Computed values

At the r²SCAN level, Fe2Co2Sn (R-3m, No. 166) shows a longitudinal speed of sound in a polycrystal of 5.371 km/s, a transverse speed of sound in a polycrystal of 2.911 km/s and an elastic Debye temperature of 410.4 K. At the MACE-MPA-0 (machine-learned potential) level, SrLaAgAl (F-43m, No. 216) shows a longitudinal speed of sound in a polycrystal of 3.455 km/s, a transverse speed of sound in a polycrystal of 1.978 km/s and an elastic Debye temperature of 213.0 K. At the GGA-PBEsol level, IrCo6Ni5 (Cmmm) shows a longitudinal speed of sound in a polycrystal of 6.137 km/s, a transverse speed of sound in a polycrystal of 3.376 km/s and an elastic Debye temperature of 507.2 K. According to HSE, CrMo3Ru2 (R-3m) has a longitudinal speed of sound in a polycrystal of 6.495 km/s, a transverse speed of sound in a polycrystal of 3.408 km/s and an elastic Debye temperature of 466.9 K. According to HSE, AlIn2Se2S2 (C2/m, No. 12) has a longitudinal speed of sound in a polycrystal of 4.265 km/s, a transverse speed of sound in a polycrystal of 2.423 km/s and an elastic Debye temperature of 286.1 K. At the PET-MAD-S 1.6 (machine-learned potential) level, ZrTiMoPd (F-43m, No. 216) shows a longitudinal speed of sound in a polycrystal of 5.397 km/s, a transverse speed of sound in a polycrystal of 2.955 km/s and an elastic Debye temperature of 381.8 K. According to PET-OMat-S (machine-learned potential), Sr2AuP (Fm-3m, No. 225) has a longitudinal speed of sound in a polycrystal of 3.448 km/s, a transverse speed of sound in a polycrystal of 1.912 km/s and an elastic Debye temperature of 211.1 K. At the MACE-MPA-0 (machine-learned potential) level, NaCl-type InSe shows a longitudinal speed of sound in a polycrystal of 3.038 km/s, a transverse speed of sound in a polycrystal of 1.633 km/s and an elastic Debye temperature of 182.1 K. Experiment gives InSe (hexagonal) a Debye temperature of 190 K.